First-principles data

| compound | space group | functional | conventional cell volume (Z = 2) [Å³] |
|---|---|---|---|
| AlGa2NAs2 | Imm2, No. 44 | DFT (PBE) | 224.5 |